Computed values

Y3Co8Zn in R3m
functional: DFT (r2SCAN)
average volume per atom: 14.7 Å³/atom